Calculated properties

With r2SCAN, we obtain for Na₂Y₂O(BO₃)₂ [#14] a rms displacement at 298 K (B, a) of 0.073 Å, a rms displacement at 298 K (B, b) of 0.077 Å, a rms displacement at 298 K (B, c) of 0.076 Å, a rms displacement at 298 K (O, a) of 0.083 Å, a rms displacement at 298 K (O, b) of 0.096 Å and a rms displacement at 298 K (O, c) of 0.090 Å.

Calculations on Ba₃PtGa₃ [#12] with r2SCAN yield a net magnetic moment of 0.00 μB/atom.